Task: estimate the r2SCAN result for Al₂GaSb₃ (space group P31m, #157).
Answer: cell volume V 351.1 Å³, number of formula units Z 2 and volume per atom 29.26 Å³

Task: estimate the HSE12+SOC result for Al₃GaMo₄Zr₄ (space group Amm2, #38).
Answer: volume of the unit cell 429.2 Å³ and number of formula units Z 2

Q: What does PET-OMat-S (machine-learned potential) give for CaGe₄Ni₄Zr (space group C2/m, #12)?
A: The unit-cell volume (Z = 2) is 314.3 Å³.

Q: What does HSE06+D3 give for BiInS (space group C2/m, #12)?
A: The unit cell volume (12 atoms) is 373.2 Å³.

Q: What does r2SCAN give for Ba₈CuGa₂ (space group C2/m, #12)?
A: The unit cell volume (22 atoms) is 941.4 Å³.

Task: estimate the PBE result for NbRuB (space group P-62m).
Answer: cell volume V (9 atoms) 111.1 Å³ and volume per atom 12.35 Å³

Task: estimate the PBEsol result for HfMoP₃Ta (space group R3, #146).
Answer: unit cell volume (hexagonal axes, 18 atoms) 281.0 Å³ and volume per atom 15.61 Å³

Q: What does PBEsol give for Mn3NiZn4 (space group Cmmm)?
A: The volume of the unit cell is 199.7 Å³, the number of formula units Z is 2 and the volume per atom is 12.48 Å³.

Task: estimate the PBE result for GaIn₃N₄ (space group P3m1, #156).
Answer: cell volume V 120.1 Å³ and number of formula units Z 1

Q: What does PBEsol give for hcp elemental thallium?
A: The cell volume V (2 atoms) is 57.14 Å³.

Task: estimate the PBEsol result for TiO2 (space group P6422).
Answer: unit cell volume (Z = 3) 176.9 Å³ and volume per atom 19.66 Å³

Q: What does PBE0 give for B₂Ba₂CaO₆ (space group C2/m, #12)?
A: The unit cell volume is 305.6 Å³ and the number of atoms in the cell is 22.

Task: estimate the r2SCAN result for Li₁₅Nb₁₆O₄₈ (space group R3, #146).
Answer: conventional cell volume (hexagonal axes) 2545 Å³ and number of atoms in the cell 237

Task: estimate the SevenNet-0 (machine-learned potential) result for dimagnesium plumbide (space group Fm3̄m, #225).
Answer: conventional cell volume (Z = 4) 332.0 Å³ and volume per atom 27.67 Å³

Q: What does PBE give for TaPdGe (space group P-62m)?
A: The conventional cell volume (9 atoms) is 144.9 Å³.

Q: What does r2SCAN give for CN₃Sc₈ (space group R3̄m, #166)?
A: The volume of the unit cell (hexagonal axes) is 588.2 Å³ and the number of formula units Z is 3.

Q: What does PBEsol give for Ca₅Mg₄Y (space group P4/mmm, #123)?
A: The unit cell volume is 313.1 Å³ and the number of formula units Z is 1.

Q: What does r²SCAN+rVV10 give for Bi₄S₉Sb₂ (space group C2/c, #15)?
A: The conventional cell volume (60 atoms) is 1663 Å³.

Q: What does rev-vdW-DF2 give for GeSbSe (space group C2/m, #12)?
A: The conventional cell volume is 339.7 Å³ and the number of atoms in the cell is 12.

Task: estimate the PBEsol result for GaIn₂La₃ (space group P3̄m1, #164).
Answer: volume of the unit cell 169.7 Å³ and number of formula units Z 1

Q: What does HSE06 give for BiFeTe (space group P2₁/c, #14)?
A: The volume of the unit cell (12 atoms) is 255.9 Å³.

Task: estimate the MACE-MPA-0 (machine-learned potential) result for Ag₅Li (space group Pmmm, #47).
Answer: conventional cell volume 105.8 Å³ and number of formula units Z 1

Q: What does PBEsol give for CNNb₂Ti₂ (space group P3m1, #156)?
A: The conventional cell volume (6 atoms) is 78.17 Å³.

Q: What does r2SCAN give for AlN (space group P42/mnm)?
A: The volume of the conventional unit cell (Z = 4) is 86.56 Å³.

Task: estimate the r²SCAN+rVV10 result for Ag₂S₄SiTl₂ (space group C2/c, #15).
Answer: unit cell volume 842.8 Å³, number of atoms in the cell 36 and volume per atom 23.41 Å³

Task: estimate the TPSS result for Ag₃Ti (space group Pm3̄m, #221).
Answer: unit cell volume 69.74 Å³, number of atoms in the cell 4 and volume per atom 17.44 Å³

Q: What does r2SCAN give for Nb2SiN (space group P4/mmm)?
A: The conventional cell volume (4 atoms) is 55.55 Å³ and the volume per atom is 13.89 Å³.

Q: What does r²SCAN+rVV10 give for NF₃·3HF (space group R3̄, #148)?
A: The unit cell volume (hexagonal axes, Z = 6) is 666.0 Å³.

Task: estimate the SevenNet-0 (machine-learned potential) result for MoRu₅Si₄ (space group P4/mmm, #123).
Answer: conventional cell volume (10 atoms) 132.3 Å³

Q: What does HSE06 give for BaCuLaTe₃ (space group Pnma, #62)?
A: The volume of the conventional unit cell (24 atoms) is 771.4 Å³.

Task: estimate the PBE result for SnSi3CGe3 (space group R3m).
Answer: volume of the unit cell (hexagonal axes, Z = 3) 484.9 Å³

Q: What does r2SCAN give for AlCu₂GaO₄ (space group R3̄m, #166)?
A: The unit cell volume (hexagonal axes) is 249.4 Å³ and the number of formula units Z is 3.